Simulation summary

Compound & Symmetry & Case & Method & Remark & Result \\
\hline
aluminium monoselenide (AlSe) & #166 & lattice parameters set to AlTe values & r2SCAN+D3(BJ) & - & softest optical mode frequency at q = 0 (negative if unstable) 65.92 cm-1 \\
SrPt3Zn2 & #191 & - & PBEsol & - & softest optical mode frequency at q = 0 (negative if unstable) 53.35 cm-1; phonon-limited in-plane resistivity ρ_ab at 300 K 21.51 μΩ-cm; ρ_ph(300 K) along c 4.761 μΩ-cm; λ_e-ph 0.267; electron mean free path at 300 K 13.64 nm \\
In6PAs3Sb2 & #156 & - & PBEsol & metallic, and in good metals electrons carry most of the heat; the lattice part leaves out scattering by electrons, so may be too high & softest optical mode frequency at q = 0 (negative if unstable) 24.13 cm-1; κ_l,avg (300 K) 8.461 W/m-K; κ_ph(300 K) perpendicular to the c axis 9.355 W/m-K; directionally averaged lattice thermal conductivity at 300 K without isotope scattering 8.483 W/m-K \\
rhombohedral BFO & - & (10-10) plane strained biaxially by -1% & PBEsol & - & softest optical mode frequency at q = 0 (negative if unstable) 90.05 cm-1 \\